Cr₃BO₆ in Pnma, #62, (201)-oriented surface by DFT (r2SCAN) -> surface energy σ 1.9 J/m^2
YTa2N4 in Cmcm, (100) surface, ending in YTa2N4 over YTa2N4 by DFT (r2SCAN) -> surface energy σ 2.2 J/m^2
InAl2P2As in I-4m2, (100) surface, 6.0 Å film by hybrid DFT (HSE06) -> surface energy σ 0.9 J/m^2
Ta-Mo compound Ta₇Mo in C2/m, #12, (001)-oriented surface, terminated by a half-occupied layer of Mo, with Ta beneath by DFT (r2SCAN) -> surface energy σ 3.0 J/m^2